PET-OMat-S (machine-learned potential) predicts that SiSnSrZn2 (I4mm, no. 107) has a volume of the conventional unit cell of 224.6 Å³ and a number of formula units Z of 2.

rSCAN predicts that CdHgSeTe (P3m1, no. 156) has a conventional cell volume of 130.0 Å³, a number of formula units Z of 1 and a volume per atom of 32.49 Å³.

PET-OMat-S (machine-learned potential) gives AgPd5Al4 (P4/mmm) a unit cell volume (Z = 1) of 149.5 Å³ and a volume per atom of 14.95 Å³.

MS-B86bl predicts that CoRh3Si8 (Pm-3m, no. 221) has a volume of the conventional unit cell of 173.0 Å³ and a number of formula units Z of 1.

r2SCAN meta-GGA gives Ag2Cu2LaSi2 (P2/m, no. 10) a unit cell volume (Z = 1) of 121.3 Å³ and a volume per atom of 17.32 Å³.

HSE06 hybrid DFT gives SnSe (Cmc21) a cell volume (8 atoms) of 222.7 Å³.

PET-MAD-S 1.6 (machine-learned potential) gives AgF5Mg2 (Cmcm, no. 63) a conventional cell volume (32 atoms) of 393.1 Å³.

SevenNet-l3i5 (machine-learned potential) gives Co6TaTi5 (Cmmm, no. 65) a unit-cell volume of 320.8 Å³ and a number of atoms in the cell of 24.

PBE+D3(BJ) gives cubic SeZn a cell volume V of 186.6 Å³ and a number of atoms in the cell of 8.

DFT (PBE) gives Ba2CaMoO6 (Fm-3m, no. 225) a conventional cell volume of 604.6 Å³ and a number of formula units Z of 4.

DFT (PBEsol) gives Tl (Im-3m, no. 229) a volume of the unit cell of 57.00 Å³ and a number of atoms in the cell of 2.

DFT (PBEsol) gives LaNO2Ti (Pmma, no. 51) a volume of the unit cell (10 atoms) of 120.7 Å³ and a volume per atom of 12.07 Å³.